Calculated properties

r2SCAN+rVV10 run on RbAlSe2 [I-4m2] finished: magnetic moment per formula unit = 0.00 μB
r²SCAN run on TaFeSi2 [Pbam, #55] finished: magnetic moment per formula unit = 0.00 μB
r²SCAN run on Sc8O [P-3m1, #164] (remark: the magnetic order is undecided) finished: magnetic moment per formula unit = 5.56 μB
r2SCANh run on Ag24NbP7Se32 [Cm, #8] finished: magnetic moment per formula unit = 0.00 μB
r2SCAN+rVV10 run on Ba4P3 [Pbam] finished: magnetic moment per formula unit = 0.00 μB
r²SCAN run on TaPt [P4/mmm, #123] finished: magnetic moment per formula unit = 0.00 μB
LDA+U run on NaFeSe3 [R-3, #148] finished: magnetic moment per formula unit = 0.00 μB
DFT-LDA run on Pt2Ni2Pd [Cm] (remark: another spin order may be lower) finished: magnetic moment per formula unit = 2.22 μB
r²SCAN run on Cu2TaO4 [P-1, #2] finished: magnetic moment per formula unit = 0.00 μB
r²SCAN run on AgScF5 [Immm, #71] finished: magnetic moment per formula unit = 0.00 μB
r2SCAN+U+rVV10 run on NiPdCl4 [P2_1/m, #11] finished: magnetic moment per formula unit = 0.00 μB
DFT-LDA run on Cs2RuF6 [P-3m1, #164] (remark: another spin order may be lower) finished: magnetic moment per formula unit = 2.00 μB
r²SCAN run on Fe3CoNi2 [P4/mmm, #123] (remark: another spin order may be lower) finished: magnetic moment per formula unit = 11.57 μB
r²SCAN run on NaLi2N3 [P2/m, #10] finished: magnetic moment per formula unit = 0.00 μB
r²SCAN run on Ti3BN [P2_1/m, #11] finished: magnetic moment per formula unit = 0.00 μB
r2SCAN+U+rVV10 run on RbCaCoBr5 [C2/c, #15] finished: magnetic moment per formula unit = 0.00 μB
HSE06+D3(BJ) run on OsP6O12 [R-3, #148] (remark: another spin order may be lower) finished: magnetic moment per formula unit = 2.00 μB
BEEF-vdW run on Ba4MnZn3Ge4 [I-42m, #121] (remark: another spin order may be lower) finished: magnetic moment per formula unit = 4.6 μB
r²SCAN run on KBaScF6 [F-43m] finished: magnetic moment per formula unit = 0.00 μB
r²SCAN run on SrAg2V4O12 [P4/nbm] finished: magnetic moment per formula unit = 0.00 μB
r²SCAN run on Cs2Al[B(OH)4](OH)4 [P4/n, #85] finished: magnetic moment per formula unit = 0.00 μB
r²SCAN run on Ta2MnCuPt12 [I4/mmm, #139] (remark: another spin order may be lower) finished: magnetic moment per formula unit = 4.91 μB
WC run on Fe2As [P4/nmm] (remark: other calculations of this phase find no net moment) finished: magnetic moment per formula unit = 3.17 μB
HSE run on Cs2PuBr3Cl3 [P1, #1] (remark: another spin order may be lower) finished: magnetic moment per formula unit = 4.00 μB
r²SCAN run on W4Fe2Ge [I4/mmm, #139] (remark: the magnetic order is undecided) finished: magnetic moment per formula unit = 5.38 μB
r2SCAN+rVV10 run on BaIn2Sn2Sb2 [R-3m, #166] finished: magnetic moment per formula unit = 0.00 μB
r²SCAN run on Mg3Co4Ge4 [I4/mmm, #139] finished: magnetic moment per formula unit = 0.00 μB
SCAN+rVV10 run on TmCuGe [P6_3mc, #186] (remark: other calculations of this phase find no net moment) finished: magnetic moment per formula unit = 1.80 μB
r²SCAN run on UPdSn [P63/mmc] finished: magnetic moment per formula unit = 0.00 μB
r²SCAN run on Ce2WN4 [I4/mmm] finished: magnetic moment per formula unit = 0.00 μB
r²SCAN run on ThVN3 [Pmc2_1, #26] finished: magnetic moment per formula unit = 0.00 μB
r²SCAN run on RbHg2AlTe4 [P3_121, #152] finished: magnetic moment per formula unit = 0.00 μB